At the r²SCAN+U level, Li2NiSnP2O8 [No. 11] shows a number of electrons in occupied 3d states per Ni atom of 8.2, a VBM-referenced center of mass of the occupied Ni 3d partial DOS of -3.50 eV, a number of electrons in occupied 5s states per Sn atom of 1.8, a VBM-referenced center of mass of the occupied Sn 5s partial DOS of -3.61 eV, a number of electrons in occupied 5p states per Sn atom of 1.0 and a VBM-referenced center of mass of the occupied Sn 5p partial DOS of -4.33 eV.
According to r²SCAN+rVV10, Ti3Ac2Tl2O10 [No. 139] has a number of electrons in occupied 6s states per Tl atom of 1.8, a VBM-referenced center of mass of the occupied Tl 6s partial DOS of -3.27 eV, a number of electrons in occupied 6p states per Tl atom of 0.6, a VBM-referenced center of mass of the occupied Tl 6p partial DOS of -3.40 eV, a number of electrons in occupied 6d states per Ac atom of 1.0 and a VBM-referenced center of mass of the occupied Ac 6d partial DOS of -3.26 eV.
According to r2SCAN, AlZnNaF6 [No. 163] has a number of electrons in occupied 3d states per Zn atom of 10, a VBM-referenced center of mass of the occupied Zn 3d partial DOS of -2.50 eV, a number of electrons in occupied 3p states per Al atom of 0.5, a VBM-referenced center of mass of the occupied Al 3p partial DOS of -3.57 eV, a number of electrons in occupied 2p states per F atom of 5.7 and a VBM-referenced center of mass of the occupied F 2p partial DOS of -2.31 eV.
According to r2SCAN, CaKF3 [No. 221] has a number of electrons in occupied 3p states per K atom of 6.0, a VBM-referenced center of mass of the occupied K 3p partial DOS of -10.19 eV, a number of electrons in occupied 2p states per F atom of 5.8 and a VBM-referenced center of mass of the occupied F 2p partial DOS of -0.72 eV.
At the r2SCAN level, La4Ge3S12 [No. 161] shows a number of electrons in occupied 3p states per S atom of 4.6 and a VBM-referenced center of mass of the occupied S 3p partial DOS of -2.06 eV.
At the r²SCAN+rVV10 level, AcCsTe4 [No. 125] shows a number of electrons in occupied 5p states per Cs atom of 6.0, a VBM-referenced center of mass of the occupied Cs 5p partial DOS of -8.91 eV, a number of electrons in occupied 6d states per Ac atom of 2.0, a number of electrons in occupied 5f states per Ac atom of 0.4, a VBM-referenced center of mass of the occupied Ac 5f partial DOS of -3.15 eV and a number of electrons in occupied 5s states per Te atom of 1.8.
At the r²SCAN+rVV10 level, C18H12AuS12 [P-1] shows a number of electrons in occupied 5d states per Au atom of 9.2, a band center ε_5d − EF of occupied Au states of -5.67 eV, a number of electrons in occupied 2p states per C atom of 3.0, a number of electrons in occupied 1s states per H atom of 0.7, a band center ε_1s − EF of occupied H states of -6.50 eV and a number of electrons in occupied 3p states per S atom of 4.0.
At the r²SCAN+rVV10 level, LuLiFr2I6 [No. 225] shows a number of electrons in occupied 5d states per Lu atom of 1.9, a number of electrons in occupied 4f states per Lu atom of 14, a VBM-referenced center of mass of the occupied Lu 4f partial DOS of -4.41 eV, a number of electrons in occupied 5p states per I atom of 5.5 and a VBM-referenced center of mass of the occupied I 5p partial DOS of -1.35 eV.
At the r2SCAN level, AgSc3O [No. 63] shows a number of electrons in occupied 3d states per Sc atom of 1.8, a band center ε_3d − EF of occupied Sc states of -1.65 eV, a number of electrons in occupied 4d states per Ag atom of 9.7, a band center ε_4d − EF of occupied Ag states of -5.36 eV, a number of electrons in occupied 2p states per O atom of 5.0 and a band center ε_2p − EF of occupied O states of -6.40 eV.
At the r²SCAN+rVV10 level, C12H10Br4Hg2N4 [P-1] shows a number of electrons in occupied 1s states per H atom of 0.7, a VBM-referenced center of mass of the occupied H 1s partial DOS of -6.13 eV, a number of electrons in occupied 4p states per Br atom of 5.6 and a VBM-referenced center of mass of the occupied Br 4p partial DOS of -1.13 eV.
At the r2SCAN level, Cu6Ca2As5 [No. 139] shows a number of electrons in occupied 3d states per Cu atom of 9.7, a band center ε_3d − EF of occupied Cu states of -3.38 eV, a number of electrons in occupied 4s states per As atom of 1.7, a band center ε_4s − EF of occupied As states of -11.99 eV, a number of electrons in occupied 4p states per As atom of 4.2 and a band center ε_4p − EF of occupied As states of -4.21 eV.
According to r2SCAN, In5Mg2 [No. 127] has a number of electrons in occupied 5s states per In atom of 1.3, a band center ε_5s − EF of occupied In states of -5.17 eV, a number of electrons in occupied 5p states per In atom of 2.2 and a band center ε_5p − EF of occupied In states of -3.06 eV.
According to r2SCAN, GaPd12La3 [No. 123] has a number of electrons in occupied 5d states per La atom of 2.2, a band center ε_5d − EF of occupied La states of -2.93 eV, a number of electrons in occupied 4f states per La atom of 0.3, a band center ε_4f − EF of occupied La states of -2.41 eV, a number of electrons in occupied 4d states per Pd atom of 9.3 and a band center ε_4d − EF of occupied Pd states of -2.64 eV.
According to r²SCAN+rVV10, Na2USn2S6 [C2/m] has a number of electrons in occupied 3p states per S atom of 4.6 and a VBM-referenced center of mass of the occupied S 3p partial DOS of -2.62 eV.
At the r²SCAN+rVV10 level, Sn2Ba6OS [No. 225] shows a number of electrons in occupied 2p states per O atom of 5.3, a band center ε_2p − EF of occupied O states of -4.35 eV, a number of electrons in occupied 3p states per S atom of 5.3 and a band center ε_3p − EF of occupied S states of -4.02 eV.
At the r2SCAN level, Ag2F5 [No. 2] shows a number of electrons in occupied 4d states per Ag atom of 9.1, a VBM-referenced center of mass of the occupied Ag 4d partial DOS of -3.04 eV, a number of electrons in occupied 2p states per F atom of 5.6 and a VBM-referenced center of mass of the occupied F 2p partial DOS of -3.18 eV.
At the r2SCAN level, K2BeC4O8 [No. 62] shows a number of electrons in occupied 3p states per K atom of 6.0, a VBM-referenced center of mass of the occupied K 3p partial DOS of -11.30 eV, a number of electrons in occupied 2p states per C atom of 1.9, a VBM-referenced center of mass of the occupied C 2p partial DOS of -6.33 eV, a number of electrons in occupied 2p states per O atom of 4.7 and a VBM-referenced center of mass of the occupied O 2p partial DOS of -3.35 eV.
According to r2SCAN, Zn3Au2Pu [No. 191] has a number of electrons in occupied 6d states per Pu atom of 2.9, a band center ε_6d − EF of occupied Pu states of -3.08 eV, a number of electrons in occupied 5f states per Pu atom of 5.5, a band center ε_5f − EF of occupied Pu states of -0.89 eV, a number of electrons in occupied 5d states per Au atom of 9.7 and a band center ε_5d − EF of occupied Au states of -5.24 eV.
According to r²SCAN+rVV10, RhNiBa2 [No. 160] has a number of electrons in occupied 5p states per Ba atom of 6.0, a band center ε_5p − EF of occupied Ba states of -13.76 eV, a number of electrons in occupied 3d states per Ni atom of 9.0, a band center ε_3d − EF of occupied Ni states of -1.45 eV, a number of electrons in occupied 4d states per Rh atom of 8.8 and a band center ε_4d − EF of occupied Rh states of -2.05 eV.
According to r2SCAN, OsThH6 [No. 166] has a number of electrons in occupied 6d states per Th atom of 2.2, a VBM-referenced center of mass of the occupied Th 6d partial DOS of -3.32 eV, a number of electrons in occupied 5f states per Th atom of 0.6, a VBM-referenced center of mass of the occupied Th 5f partial DOS of -1.51 eV, a number of electrons in occupied 5d states per Os atom of 7.1 and a VBM-referenced center of mass of the occupied Os 5d partial DOS of -1.67 eV.
According to r2SCAN, PdSn3 [Cmcm] has a number of electrons in occupied 4d states per Pd atom of 9.3, a band center ε_4d − EF of occupied Pd states of -3.46 eV, a number of electrons in occupied 5s states per Sn atom of 1.6, a band center ε_5s − EF of occupied Sn states of -6.73 eV, a number of electrons in occupied 5p states per Sn atom of 2.3 and a band center ε_5p − EF of occupied Sn states of -3.53 eV.
According to r²SCAN+rVV10, RhIrBr6 [C2] has a number of electrons in occupied 4d states per Rh atom of 7.8, a VBM-referenced center of mass of the occupied Rh 4d partial DOS of -2.46 eV, a number of electrons in occupied 5d states per Ir atom of 7.6, a VBM-referenced center of mass of the occupied Ir 5d partial DOS of -2.37 eV, a number of electrons in occupied 4p states per Br atom of 5.2 and a VBM-referenced center of mass of the occupied Br 4p partial DOS of -3.20 eV.
At the r2SCAN level, Mo2C [No. 58] shows a number of electrons in occupied 4d states per Mo atom of 5.1, a band center ε_4d − EF of occupied Mo states of -3.42 eV, a number of electrons in occupied 2p states per C atom of 3.2 and a band center ε_2p − EF of occupied C states of -5.47 eV.
At the r2SCAN level, NbZr2Mg [No. 12] shows a number of electrons in occupied 4d states per Zr atom of 3.2, a band center ε_4d − EF of occupied Zr states of -1.47 eV, a number of electrons in occupied 4d states per Nb atom of 4.3 and a band center ε_4d − EF of occupied Nb states of -1.71 eV.
According to r2SCAN, CaSr3O4 [No. 221] has a number of electrons in occupied 2p states per O atom of 5.4 and a VBM-referenced center of mass of the occupied O 2p partial DOS of -0.87 eV.
At the r2SCAN level, Pd5Au7 [C2/m] shows a number of electrons in occupied 4d states per Pd atom of 9.4, a band center ε_4d − EF of occupied Pd states of -2.01 eV, a number of electrons in occupied 5d states per Au atom of 9.7 and a band center ε_5d − EF of occupied Au states of -4.03 eV.
At the r²SCAN+rVV10 level, Hg2TlKCl8 [No. 2] shows a number of electrons in occupied 3p states per K atom of 6.0, a VBM-referenced center of mass of the occupied K 3p partial DOS of -11.19 eV, a number of electrons in occupied 6s states per Tl atom of 1.1, a VBM-referenced center of mass of the occupied Tl 6s partial DOS of -5.79 eV, a number of electrons in occupied 6p states per Tl atom of 1.3 and a number of electrons in occupied 5d states per Hg atom of 9.9.
According to r2SCAN, InPtBa2O6 [No. 225] has a number of electrons in occupied 5p states per Ba atom of 5.9, a band center ε_5p − EF of occupied Ba states of -10.91 eV, a number of electrons in occupied 5d states per Pt atom of 7.3, a band center ε_5d − EF of occupied Pt states of -4.44 eV, a number of electrons in occupied 5s states per In atom of 0.4 and a band center ε_5s − EF of occupied In states of -6.68 eV.
At the r2SCAN level, BiPt2Sc2 [No. 127] shows a number of electrons in occupied 3d states per Sc atom of 1.8, a band center ε_3d − EF of occupied Sc states of -2.72 eV, a number of electrons in occupied 5d states per Pt atom of 9.0, a band center ε_5d − EF of occupied Pt states of -3.55 eV, a number of electrons in occupied 6s states per Bi atom of 1.8 and a band center ε_6s − EF of occupied Bi states of -11.39 eV.
According to r²SCAN+rVV10, C6H4AgNO2 [No. 14] has a number of electrons in occupied 2p states per N atom of 3.6, a VBM-referenced center of mass of the occupied N 2p partial DOS of -5.12 eV, a number of electrons in occupied 1s states per H atom of 0.7 and a VBM-referenced center of mass of the occupied H 1s partial DOS of -6.41 eV.
According to r²SCAN+rVV10, CsK2AcI6 [R3] has a number of electrons in occupied 5p states per Cs atom of 6.0, a VBM-referenced center of mass of the occupied Cs 5p partial DOS of -6.96 eV, a number of electrons in occupied 3p states per K atom of 6.0, a VBM-referenced center of mass of the occupied K 3p partial DOS of -12.31 eV, a number of electrons in occupied 6d states per Ac atom of 1.7 and a number of electrons in occupied 5f states per Ac atom of 0.5.
At the r2SCAN level, La2RhGe2 [C2/m] shows a number of electrons in occupied 5d states per La atom of 2.0, a band center ε_5d − EF of occupied La states of -2.20 eV, a number of electrons in occupied 4f states per La atom of 0.2, a band center ε_4f − EF of occupied La states of -1.49 eV, a number of electrons in occupied 4d states per Rh atom of 8.3 and a band center ε_4d − EF of occupied Rh states of -2.33 eV.